| Crystal | Space group | Case | Functional | Result |
|---|---|---|---|---|
| Os3 W1 | Pmmn, orthorhombic | - | MACE-MPA-0 (machine-learned potential) | lowest optical phonon frequency at Γ (imaginary shown as negative) 99.19 1/cm |
| Sr4NBiO | I4mm | - | DFT-r2SCAN | lowest optical phonon frequency at Γ (imaginary shown as negative) -125.1 1/cm |
| Pd3 Sn1 | Pmmn, orthorhombic | lattice parameters set to Cu$_{3}$Sn values | DFT-PBEsol | lowest optical phonon frequency at Γ (imaginary shown as negative) 94.20 1/cm |
| Ag5 Cu1 | Pmmm, orthorhombic | - | DFT-PBEsol | lowest optical phonon frequency at Γ (imaginary shown as negative) 49.83 1/cm |
| F2 H1 Na3 | P$\bar{3}$m1, trigonal | - | PET-MAD-S 1.6 (machine-learned potential) | lowest optical phonon frequency at Γ (imaginary shown as negative) 122.2 1/cm |
| tetradymite (Bi$_{2}$Te$_{2}$S) | - | ε_[11$\bar{2}$0] = -1%, uniaxial | DFT (LDA) | lowest optical phonon frequency at Γ (imaginary shown as negative) 43.10 1/cm |
| Be4 Se1 Te3 | Amm2, orthorhombic | under biaxial strain of +3% in the (010) plane, other dimensions fixed | AM05 | lowest optical phonon frequency at Γ (imaginary shown as negative) 37.22 1/cm |
| thortveitite-type In2Ge2O7 | C2/m | +1.5% biaxial strain in the (001) plane | DFT-PBEsol | lowest optical phonon frequency at Γ (imaginary shown as negative) -41.49 1/cm; average high-frequency dielectric constant 4.040; zero-frequency electronic refractive index (directional average) 2.010 |